a search for surface states (r2SCAN) run on wurtz-stannite Ag2CdGeS4 (remark: may differ on a face or cut of like energy) finished: theoretical extension of empty surface states into the gap from the conduction band edge = 0.00 eV, theoretical intrusion of filled surface bands into the bulk gap = 0.01 eV, theoretical energy range of the band gap covered by surface states = 0.01 eV